Calculations on HfPt2NiSi4 [Pm, No. 6] with PET-OMat-S (machine-learned potential) yield a volume of the conventional unit cell (Z = 1) of 124.0 Å³.
With vdW-DF, we obtain for MgO [Fm-3m] a cell volume (8 atoms) of 80.03 Å³.
With r²SCAN+rVV10, we obtain for Fe3Se8 [R-3, No. 148] a volume of the conventional unit cell (hexagonal axes, Z = 3) of 595.6 Å³.
With r²SCAN+U, we obtain for La2NiMnO6 [I4/m, No. 87] a volume of the unit cell (Z = 2) of 231.8 Å³ and a volume per atom of 11.59 Å³.